According to HLE17, C1 N2 Ti6 [P-31m] (remark: doubtful; another spin order may be lower) has a net moment of 2.70 μB per formula unit.

According to r2SCAN meta-GGA, yttrium gold oxide (YAu3O6) [C2/m] has a net moment per formula unit of 0.00 μB.

At the optB86b-vdW level, NiV2O6 [C2/m] (remark: other calculations of this phase find no net moment) shows a total magnetic moment per formula unit of 2.00 μB.

According to DFT-LDA, spinel zinc thiochromite [Fd-3m] has a magnetic moment of 5.98 μB/formula unit.